Calculated properties

With r2SCAN+rVV10, we obtain for MgPb$_3$Cl$_8$ in R$\bar{3}$m a hull distance of 92 meV/atom, a cohesive energy (E$_{coh}$) of 3.36 eV atom⁻¹, a D$_{calc}$ of 4.48 g/cm^3 and a formation enthalpy with spin-orbit coupling of -1.485 eV atom⁻¹.
Calculations on BiMgBaF in P4/nmm with r2SCAN+rVV10 shifted to the HSE06 gap yield a calculated absorption edge offset above E$_g$ of 0.76 eV, a lowest photon energy with direct absorption coefficient α$_{dir}$ ≥ 10 μm⁻¹ of 2.81 eV, a direct absorption coefficient at 589 nm of 0.057 per μm and a theoretical maximum power conversion efficiency of a 0.5 μm thick solar cell from direct absorption of 11.0 %.
With DFT-r2SCAN, we obtain for CoSbTe in P2$_1$3 a Bader partial charge averaged over Co sites of -0.02 e, a Bader partial charge averaged over Sb sites of 0.24 e and a Bader partial charge averaged over Te sites of -0.22 e.
With DFT-HSE06, we obtain for an Al substitutional on Ge neighboring a F substitutional on O in alpha-quartz GeO$_2$ in P3$_1$21 (remark: Al_Ge–F_O(-2) is lower with its parts further apart) a complex binding energy for E$_F$ at the CBM (> 0 is attractive) of -0.89 eV.
Calculations on a Se-on-O antisite in La$_4$Si$_2$O$_7$Se$_3$ in I4$_1$/amd (Wyck. 8e, frac. coords [0, 0.25, 0.14]) with r2SCAN with HSE06 band edges yield a PL FWHM (300 K, hole capture, initial charge -2) of 0.68 eV.
With r2SCAN+U and HSE06, we obtain for MoVSrO$_6$ in P1 a static relative permittivity of 18.9.
Calculations on Hg(ClO$_4$)$_2$·6H$_2$O in P$\bar{3}$m1 with DFT-HSE06 yield a calculated E$_g$ (direct) of 5.64 eV, a calculated E$_g$^SOC of 5.54 eV and a calculated spin-orbit-corrected direct band-gap energy of 5.54 eV.
Calculations on CdRbCsI$_4$ in P2$_1$/m with r2SCAN+rVV10 yield a V/N of 46.1 Å3/atom.
With r2SCAN+rVV10, we obtain for NpK$_3$Rb$_2$S$_6$ in C2/m a calculated E$_g$ (direct) of 0.54 eV and a calculated E$_g$^SOC of 0.37 eV.
Calculations on Hf4CuGa in P4/mcc with DFT-r2SCAN yield a size of the Cu NMR quadrupolar coupling C$_Q$ of 17.4 MHz, a max. NQR freq. (Cu) of 8.72 MHz, an EFG V$_{zz}$ (Ga) of 7.39 ×10²¹ V/m², a Ga quadrupolar asymmetry parameter η$_Q$ of 0.00, a size of the Ga NMR quadrupolar coupling C$_Q$ of 30.5 MHz and a max. NQR freq. (Ga) of 15.3 MHz.
Calculations on a Ni(111)/MgCO$_3$(10$\bar{1}$4) stack with r2SCAN+rVV10 yield a film–substrate separation of 2.18 Å.
Calculations on Rh$_2$Ni$_7$Y$_3$ in R$\bar{3}$m with DFT-r2SCAN yield a product of resistivity and electron mean free path along the least favourable axis of 17.1 ×10⁻¹⁶ Ω m² and a current spin polarisation P of 15 %.
Calculations on a Sb substitutional on Al in rhombohedral AlBiO$_3$ in R3c (1 out of 8) with DD-RSH-CAM yield a calculated maximum gap around the Fermi energy of 2.822 eV and a calculated occupied-unoccupied gap of 2.822 eV.
With DFT-r2SCAN, we obtain for NbZrO$_4$ in P2$_1$/c (remark: has imaginary modes) a most negative vibrational frequency of the lattice of -68 1/cm.
Calculations on TlLiHPO$_3$ in C2 with r2SCAN and r2SCAN+rVV10 (remark: signs depend on the cell's orientation) yield an electronic contribution to the Pockels coefficient r$_{43}$ of -1.25 pm/V, an electronic contribution to the Pockels coefficient r$_{22}$ of 1.31 pm/V, an electronic contribution to the Pockels coefficient r$_{32}$ of -1.19 pm/V, an electronic contribution to the Pockels coefficient r$_{52}$ of 0.11 pm/V, an electronic contribution to the Pockels coefficient r$_{12}$ of -0.28 pm/V and an electronic contribution to the Pockels coefficient r$_{41}$ of 0.13 pm/V.
With DFT-r2SCAN, we obtain for Ga$_2$SrAs$_2$ in P2/m a B/G of 1.40, a longitudinal acoustic velocity of 4.65 km s⁻¹, a shear wave velocity of 2.81 km s⁻¹, an average sound velocity of 3.11 km s⁻¹, a Debye temperature θ$_D$ of 319 K and a minimum lattice thermal conductivity of 0.68 W/(m K).